## Pt₂GaAl₃ (Pn3̄m)
r2SCAN+rVV10 results
unit cell volume (12 atoms): 205.0 Å³

## RbHS (P2₁/m)
HSE results
unit cell volume: 163.4 Å³
number of formula units Z: 2

## Li₄PbO₄ (Cmcm)
HSE results
unit cell volume: 390.6 Å³
number of formula units Z: 4

## HfZrS₂Se₂ (P2₁/m)
HSE06+D3 results
unit cell volume (12 atoms): 294.7 Å³

## AlVO₄ (F4̄3m)
PBE0 results
unit cell volume (Z = 4): 497.3 Å³
volume per atom: 20.72 Å³

## Mg₃YLu₂Ir₂Au (Amm2)
PET-OMat-S (machine-learned potential) results
unit cell volume (Z = 2): 373.4 Å³

## MgZnIn₄O₈ (F4̄3m)
GGA-PBEsol results
unit cell volume (56 atoms): 715.4 Å³

## AlTiCN (P3m1)
optB86b-vdW results
unit cell volume: 44.29 Å³
number of formula units Z: 1

## HfZr₃Co₄Pd₄In₄ (P4̄3m)
MACE-MPA-0 (machine-learned potential) results
unit cell volume: 269.0 Å³
number of formula units Z: 1

## GaGeTe (R-3m)
PBE+D3(BJ) results
unit cell volume (hexagonal axes, 18 atoms): 496.4 Å³

## B₄N₂PAs (R3m)
r²SCAN results
unit cell volume (hexagonal axes, 24 atoms): 221.7 Å³

## hexagonal close-packed Ta
GGA-PBEsol results
unit cell volume (2 atoms): 36.23 Å³

## Sc₂AgAl (Cmcm)
HISS results
unit cell volume (Z = 4): 318.0 Å³
volume per atom: 19.87 Å³

## BaCaPb₄ (Pnma)
HSE results
unit cell volume (24 atoms): 815.6 Å³
volume per atom: 33.98 Å³

## SrZrP2 (R-3m)
r²SCAN results
unit cell volume (hexagonal axes, Z = 3): 277.3 Å³
volume per atom: 23.11 Å³

## LaIrSiN (P4/nmm)
LAK results
unit cell volume: 135.3 Å³
number of atoms in the cell: 8

## Mg6NbV2Pb3 (C2/m)
r²SCAN results
unit cell volume: 495.2 Å³
number of atoms in the cell: 24
volume per atom: 20.63 Å³

## PdPb₃P₄ (I4̄2m)
SG4 results
unit cell volume (16 atoms): 416.1 Å³

## Ti₄CuNi (P4/mmm)
EAM (force field) results
remark: doubtful: it relaxed to a cell whose proportions differ from the given one's by over 8%
unit cell volume (6 atoms): 93.19 Å³

## Ti₂SiC (R3̄m)
r²SCAN results
unit cell volume (hexagonal axes, Z = 3): 156.4 Å³

## CaMnN₂ (P6₃/mmc)
GGA-PBE results
unit cell volume (Z = 2): 87.38 Å³

## Ba3Zn2Sn2Pb2 (Cm)
BEEF-vdW results
unit cell volume: 637.2 Å³
number of formula units Z: 2

## Pd₇Ni₃ (C2/m)
r²SCAN results
unit cell volume: 277.1 Å³
number of formula units Z: 2

## Nb2AlC MAX phase (P63/mmc)
HSE06+D3 results
unit cell volume: 110.6 Å³
number of atoms in the cell: 8
volume per atom: 13.83 Å³

## HgSiF6 (R-3)
HSE results
unit cell volume (hexagonal axes): 322.3 Å³
number of atoms in the cell: 24

## Cs3GdHg3O6 (R-3m)
GGA-PBE results
unit cell volume (hexagonal axes): 1182 Å³
number of atoms in the cell: 39

## Cu₂HgO₃ (C2/c)
r²SCAN results
unit cell volume: 291.6 Å³
number of formula units Z: 4

## NbBi₂O₆ (Pbca)
CHGNet 0.3.0 (machine-learned potential) results
unit cell volume: 522.1 Å³
number of atoms in the cell: 36

## SnSi3O8 (Cmmm)
MACE-MPA-0 (machine-learned potential) results
unit cell volume: 219.4 Å³
number of formula units Z: 2

## Ti2WCrOs4 (I4/mmm)
r²SCAN results
unit cell volume (16 atoms): 232.6 Å³

## CsCrSe₂ (R3m)
HSE results
unit cell volume (hexagonal axes): 316.5 Å³
number of atoms in the cell: 12

## PbMg15Sb8N24 (P1)
r2SCANh results
unit cell volume (48 atoms): 659.0 Å³